orthorhombic Mg3Ir2Cu intermetallic (space group Cmmm) by DFT (r2SCAN) (remark: metallic, and in good metals electrons carry most of the heat) → bulk over shear modulus 1.95, longitudinal sound speed 4.70 km/s, transverse sound speed 2.59 km/s, mean sound speed 2.89 km/s, Debye temperature 350 K, minimum lattice thermal conductivity 0.91 W/(m K)
1T'-tantalum ditelluride (space group C2/m) by r2SCAN+rVV10 (remark: metallic, and in good metals electrons carry most of the heat) → bulk over shear modulus 1.56, longitudinal sound speed 2.89 km/s, transverse sound speed 1.70 km/s, mean sound speed 1.88 km/s, Debye temperature 188 K, minimum lattice thermal conductivity 0.39 W/(m K)
Y3Ni8Ag (space group R3m) by DFT (r2SCAN) (remark: metallic, and in good metals electrons carry most of the heat) → bulk over shear modulus 2.35, longitudinal sound speed 5.12 km/s, transverse sound speed 2.67 km/s, mean sound speed 2.98 km/s, Debye temperature 364 K, minimum lattice thermal conductivity 0.98 W/(m K)
monoclinic Mg4Rh2In5 intermetallic (space group P2/m) by DFT (r2SCAN) (remark: metallic, and in good metals electrons carry most of the heat) → bulk over shear modulus 2.86, longitudinal sound speed 3.64 km/s, transverse sound speed 1.78 km/s, mean sound speed 2.00 km/s, Debye temperature 217 K, minimum lattice thermal conductivity 0.53 W/(m K)
Sc6AsP2Se3 (space group C2/m) by DFT (r2SCAN) (remark: metallic, and in good metals electrons carry most of the heat) → bulk over shear modulus 1.46, longitudinal sound speed 6.26 km/s, transverse sound speed 3.74 km/s, mean sound speed 4.14 km/s, Debye temperature 455 K, minimum lattice thermal conductivity 1.0 W/(m K)
cubic HfCu4In intermetallic (space group F-43m) by DFT (r2SCAN) (remark: metallic, and in good metals electrons carry most of the heat) → bulk over shear modulus 3.12, longitudinal sound speed 4.44 km/s, transverse sound speed 2.10 km/s, mean sound speed 2.37 km/s, Debye temperature 290 K, minimum lattice thermal conductivity 0.81 W/(m K)
tetragonal Ni3RuAl4 intermetallic (space group P4/mmm) by DFT (r2SCAN) (remark: metallic, and in good metals electrons carry most of the heat) → bulk over shear modulus 1.92, longitudinal sound speed 6.91 km/s, transverse sound speed 3.83 km/s, mean sound speed 4.27 km/s, Debye temperature 552 K, minimum lattice thermal conductivity 1.5 W/(m K)
hexagonal Y5NiPb3 intermetallic (space group P63/mcm) by DFT (r2SCAN) (remark: metallic, and in good metals electrons carry most of the heat) → bulk over shear modulus 1.71, longitudinal sound speed 3.82 km/s, transverse sound speed 2.19 km/s, mean sound speed 2.44 km/s, Debye temperature 242 K, minimum lattice thermal conductivity 0.51 W/(m K)
ZrIrP (space group Pnma) by DFT (r2SCAN) (remark: metallic, and in good metals electrons carry most of the heat) → bulk over shear modulus 2.12, longitudinal sound speed 5.78 km/s, transverse sound speed 3.11 km/s, mean sound speed 3.47 km/s, Debye temperature 416 K, minimum lattice thermal conductivity 1.1 W/(m K)
tetragonal SrPtAl6 intermetallic (space group P4/mmm) by DFT (r2SCAN) (remark: metallic, and in good metals electrons carry most of the heat) → bulk over shear modulus 1.72, longitudinal sound speed 5.65 km/s, transverse sound speed 3.24 km/s, mean sound speed 3.59 km/s, Debye temperature 394 K, minimum lattice thermal conductivity 0.92 W/(m K)
tetragonal CaIrPdGa2 intermetallic (space group P4/nmm) by DFT (r2SCAN) (remark: metallic, and in good metals electrons carry most of the heat) → bulk over shear modulus 4.14, longitudinal sound speed 4.19 km/s, transverse sound speed 1.79 km/s, mean sound speed 2.02 km/s, Debye temperature 228 K, minimum lattice thermal conductivity 0.62 W/(m K)
MnNiAu (space group Cmcm) by DFT (r2SCAN) (remark: metallic, and in good metals electrons carry most of the heat) → bulk over shear modulus 2.41, longitudinal sound speed 4.33 km/s, transverse sound speed 2.24 km/s, mean sound speed 2.51 km/s, Debye temperature 309 K, minimum lattice thermal conductivity 0.84 W/(m K)
NiHfTeO6 (space group P-31c) by r2SCAN+U → bulk over shear modulus 2.22, longitudinal sound speed 5.58 km/s, transverse sound speed 2.96 km/s, mean sound speed 3.31 km/s, Debye temperature 435 K, minimum lattice thermal conductivity 1.2 W/(m K)
triclinic MoF4 (molybdenum tetrafluoride) (space group P1) by r2SCAN+U+rVV10 → bulk over shear modulus 2.18, longitudinal sound speed 3.94 km/s, transverse sound speed 2.11 km/s, mean sound speed 2.35 km/s, Debye temperature 303 K, minimum lattice thermal conductivity 0.85 W/(m K)
tetragonal Co2RuGa3 intermetallic (space group P4/mmm) by DFT (r2SCAN) (remark: metallic, and in good metals electrons carry most of the heat) → bulk over shear modulus 1.81, longitudinal sound speed 5.73 km/s, transverse sound speed 3.23 km/s, mean sound speed 3.59 km/s, Debye temperature 463 K, minimum lattice thermal conductivity 1.3 W/(m K)
Ba6As3O2 (space group I4/mmm) by r2SCAN+rVV10 (remark: metallic, and in good metals electrons carry most of the heat) → bulk over shear modulus 2.51, longitudinal sound speed 3.53 km/s, transverse sound speed 1.80 km/s, mean sound speed 2.02 km/s, Debye temperature 189 K, minimum lattice thermal conductivity 0.39 W/(m K)
Y2CoCu3Ga4 (space group P-4m2) by DFT (r2SCAN) (remark: metallic, and in good metals electrons carry most of the heat) → bulk over shear modulus 2.07, longitudinal sound speed 4.94 km/s, transverse sound speed 2.68 km/s, mean sound speed 2.99 km/s, Debye temperature 348 K, minimum lattice thermal conductivity 0.88 W/(m K)
orthorhombic rhodium gallium germanide (RhGa2Ge) (space group Cmcm) by DFT (r2SCAN) (remark: metallic, and in good metals electrons carry most of the heat) → bulk over shear modulus 3.04, longitudinal sound speed 4.48 km/s, transverse sound speed 2.14 km/s, mean sound speed 2.41 km/s, Debye temperature 284 K, minimum lattice thermal conductivity 0.77 W/(m K)
tetragonal BeO7Si2Sr2 (space group P-421m) by DFT (r2SCAN) → bulk over shear modulus 1.79, longitudinal sound speed 7.10 km/s, transverse sound speed 4.02 km/s, mean sound speed 4.47 km/s, Debye temperature 574 K, minimum lattice thermal conductivity 1.6 W/(m K)
monoclinic zinc titanium nitride (ZnTi5N6) (space group C2/m) by DFT (r2SCAN) (remark: metallic, and in good metals electrons carry most of the heat) → bulk over shear modulus 1.57, longitudinal sound speed 9.58 km/s, transverse sound speed 5.63 km/s, mean sound speed 6.24 km/s, Debye temperature 875 K, minimum lattice thermal conductivity 2.6 W/(m K)
orthorhombic LaYPdAu intermetallic (space group Amm2) by DFT (r2SCAN) (remark: metallic, and in good metals electrons carry most of the heat) → bulk over shear modulus 3.31, longitudinal sound speed 3.54 km/s, transverse sound speed 1.64 km/s, mean sound speed 1.85 km/s, Debye temperature 189 K, minimum lattice thermal conductivity 0.44 W/(m K)
monoclinic calcium iron vanadium oxide (Ca2FeVO6) (space group P21/c) by r2SCAN+U → bulk over shear modulus 1.87, longitudinal sound speed 8.51 km/s, transverse sound speed 4.76 km/s, mean sound speed 5.30 km/s, Debye temperature 712 K, minimum lattice thermal conductivity 2.0 W/(m K)
cubic perovskite rubidium manganese trichloride by r2SCAN+U → bulk over shear modulus 1.83, longitudinal sound speed 4.39 km/s, transverse sound speed 2.47 km/s, mean sound speed 2.75 km/s, Debye temperature 276 K, minimum lattice thermal conductivity 0.59 W/(m K)
tetragonal TaRh5Zn4 intermetallic (space group P4/mmm) by DFT (r2SCAN) (remark: metallic, and in good metals electrons carry most of the heat) → bulk over shear modulus 2.66, longitudinal sound speed 5.06 km/s, transverse sound speed 2.53 km/s, mean sound speed 2.84 km/s, Debye temperature 352 K, minimum lattice thermal conductivity 0.97 W/(m K)